Simulation summary

Compound & Symmetry & Functional & Result \\
\hline
ZnSnCl6 & R-3 & r2SCAN meta-GGA & volume of the conventional unit cell (hexagonal axes, 24 atoms) 556.7 Å³ \\
AlC2Ti4Tl & #187 & r2SCAN meta-GGA & volume of the conventional unit cell (8 atoms) 116.6 Å³ \\
Ta$_{5}$Pt$_{3}$Si$_{8}$ & Pm & DFT (PBEsol) & volume of the conventional unit cell 238.6 Å³; number of formula units Z 1 \\
LuAg & Pm-3m & PET-MAD-S 1.6 (machine-learned potential) & volume of the conventional unit cell (2 atoms) 43.68 Å³ \\
Cu$_{4}$Mn$_{3}$O$_{8}$ & C2/m & DFT (PBE) & volume of the conventional unit cell (30 atoms) 332.1 Å³; volume per atom 11.07 Å³ \\
NiBi (nickel bismuthide) & Cmcm & DFT-LDA & volume of the conventional unit cell (8 atoms) 141.8 Å³ \\
BaZn3(NH2)3F5 & P1 & r2SCAN meta-GGA & volume of the conventional unit cell (Z = 1) 235.4 Å³ \\
ordered Ge$_{0.75}$Si$_{0.25}$ & R3m & GFN1-xTB (tight binding) & volume of the conventional unit cell (hexagonal axes, 12 atoms) 284.8 Å³ \\
InSn$_{2}$N & P6$_{3}$/mmc & WC & volume of the conventional unit cell (8 atoms) 166.6 Å³ \\
MgHfO$_{3}$ (magnesium hafnate) & R$\bar{3}$ & r2SCAN meta-GGA & volume of the conventional unit cell (hexagonal axes, 30 atoms) 342.6 Å³; volume per atom 11.42 Å³ \\
SnSe (tin selenide) & Pmn2$_{1}$ & r2SCAN meta-GGA & volume of the conventional unit cell (Z = 6) 349.7 Å³; volume per atom 29.14 Å³ \\
rhodarsenide (Rh$_{2}$As) & - & DFT (PBE) & volume of the conventional unit cell 175.7 Å³; number of formula units Z 4 \\
W$_{7}$Re$_{2}$B$_{4}$C$_{7}$ & P3m1 & r2SCAN meta-GGA & volume of the conventional unit cell 400.8 Å³; number of formula units Z 2 \\
In$_{3}$NO$_{3}$ & R$\bar{3}$m & r2SCAN meta-GGA & volume of the conventional unit cell (hexagonal axes) 575.8 Å³; number of formula units Z 6; volume per atom 13.71 Å³ \\
Pt2NiIn4 & R-3m & r2SCAN meta-GGA & volume of the conventional unit cell (hexagonal axes) 427.6 Å³; number of atoms in the cell 21 \\
perovskite YRuO$_{3}$ & - & r2SCAN meta-GGA & volume of the conventional unit cell (20 atoms) 228.6 Å³ \\